First-principles data

Calculations on La₈CoRuPd₂ [P2/m] with r2SCAN yield an electric field gradient Vzz at Co of 10.0 ×10²¹ V/m², an electric field gradient asymmetry η at the cobalt nucleus of 0.05, an unsigned quadrupole coupling constant (QCC) of Co of 102 MHz, a highest zero-field quadrupole resonance frequency of the Co nuclei of 21.9 MHz, an electric field gradient Vzz at Ru of -4.01 ×10²¹ V/m² and an electric field gradient asymmetry η at the ruthenium nucleus of 0.18.
Calculations on ScFePd₄Ga₂ [P4/mmm] with r2SCAN yield an electric field gradient Vzz at Sc of 0.02 ×10²¹ V/m², an electric field gradient Vzz at Pd of -3.50 ×10²¹ V/m², an electric field gradient asymmetry η at the palladium nucleus of 0.49, an unsigned quadrupole coupling constant (QCC) of Pd of 55.8 MHz and a highest zero-field quadrupole resonance frequency of the Pd nuclei of 16.0 MHz.
With r2SCAN, we obtain for La₂PtCuGe₂ [P6̄m2] an electric field gradient Vzz at La of -4.99 ×10²¹ V/m², an electric field gradient asymmetry η at the lanthanum nucleus of 0.00, an unsigned quadrupole coupling constant (QCC) of La of 24.8 MHz, a highest zero-field quadrupole resonance frequency of the La nuclei of 5.32 MHz, an electric field gradient Vzz at Cu of 6.29 ×10²¹ V/m² and an electric field gradient asymmetry η at the copper nucleus of 0.00.
With r²SCAN+rVV10, we obtain for C₈H₂₀I₄N₄Zn [P1̄] an electric field gradient Vzz at Zn of 4.42 ×10²¹ V/m², an electric field gradient asymmetry η at the zinc nucleus of 0.12, an unsigned quadrupole coupling constant (QCC) of Zn of 13.0 MHz and a highest zero-field quadrupole resonance frequency of the Zn nuclei of 3.90 MHz.
Calculations on C₃H₆LiO₇P [P1̄] with r²SCAN+rVV10 yield an electric field gradient Vzz at Li of -0.085 ×10²¹ V/m², an electric field gradient asymmetry η at the lithium nucleus of 0.98, an unsigned quadrupole coupling constant (QCC) of Li of 0.083 MHz, a highest zero-field quadrupole resonance frequency of the Li nuclei of 0.047 MHz, an electric field gradient Vzz at P of -5.83 ×10²¹ V/m² and an electric field gradient asymmetry η at the phosphorus nucleus of 0.90.
Calculations on Zr₂Ru₅B₂Sb [P4/mbm] with r2SCAN yield an electric field gradient Vzz at Zr of -4.35 ×10²¹ V/m², an electric field gradient asymmetry η at the zirconium nucleus of 0.27, an unsigned quadrupole coupling constant (QCC) of Zr of 18.5 MHz, a highest zero-field quadrupole resonance frequency of the Zr nuclei of 5.48 MHz, an electric field gradient Vzz at B of 0.14 ×10²¹ V/m² and an electric field gradient asymmetry η at the boron nucleus of 0.55.
Calculations on SrY2Ir2 [I4/mmm] with r2SCAN yield an electric field gradient Vzz at Sr of 4.16 ×10²¹ V/m², an electric field gradient asymmetry η at the strontium nucleus of 0.00, an unsigned quadrupole coupling constant (QCC) of Sr of 30.7 MHz, a highest zero-field quadrupole resonance frequency of the Sr nuclei of 5.11 MHz, an electric field gradient Vzz at Y of 2.51 ×10²¹ V/m² and an electric field gradient asymmetry η at the yttrium nucleus of 0.00.
With r2SCAN, we obtain for Ba₂Gd₂Si₄O₁₃ [C2/c] an electric field gradient Vzz at Ba of 11.1 ×10²¹ V/m², an electric field gradient asymmetry η at the barium nucleus of 0.57, an unsigned quadrupole coupling constant (QCC) of Ba of 63.1 MHz, a highest zero-field quadrupole resonance frequency of the Ba nuclei of 33.2 MHz, an electric field gradient Vzz at Gd of 9.08 ×10²¹ V/m² and an electric field gradient asymmetry η at the gadolinium nucleus of 0.80.
Calculations on AgScSi₂O₆ [C2/c] with r2SCAN yield an electric field gradient Vzz at Ag of 7.97 ×10²¹ V/m², an electric field gradient asymmetry η at the silver nucleus of 0.27, an electric field gradient Vzz at Sc of 1.78 ×10²¹ V/m², an electric field gradient asymmetry η at the scandium nucleus of 0.70, an unsigned quadrupole coupling constant (QCC) of Sc of 9.48 MHz and a highest zero-field quadrupole resonance frequency of the Sc nuclei of 1.93 MHz.
With r2SCAN, we obtain for Ca₂Pd₄Ga₃Ge [P4̄m2] an electric field gradient Vzz at Ca of 0.88 ×10²¹ V/m², an electric field gradient asymmetry η at the calcium nucleus of 0.46, an unsigned quadrupole coupling constant (QCC) of Ca of 0.867 MHz, a highest zero-field quadrupole resonance frequency of the Ca nuclei of 0.182 MHz, an electric field gradient Vzz at Ge of -6.72 ×10²¹ V/m² and an electric field gradient asymmetry η at the germanium nucleus of 0.00.
With r2SCAN, we obtain for ordered IrIn₀.₅Ga₀.₅ [P4/mmm] an electric field gradient Vzz at In of -5.07 ×10²¹ V/m², an electric field gradient asymmetry η at the indium nucleus of 0.00, an unsigned quadrupole coupling constant (QCC) of In of 94.6 MHz, a highest zero-field quadrupole resonance frequency of the In nuclei of 15.8 MHz, an electric field gradient Vzz at Ga of -1.67 ×10²¹ V/m² and an electric field gradient asymmetry η at the gallium nucleus of 0.00.
With r²SCAN+rVV10, we obtain for YScSbSe [R3m] an electric field gradient Vzz at Sb of -0.57 ×10²¹ V/m², an electric field gradient asymmetry η at the antimony nucleus of 0.00, an unsigned quadrupole coupling constant (QCC) of Sb of 7.45 MHz, a highest zero-field quadrupole resonance frequency of the Sb nuclei of 2.23 MHz, an electric field gradient Vzz at Se of -1.97 ×10²¹ V/m² and an electric field gradient asymmetry η at the selenium nucleus of 0.00.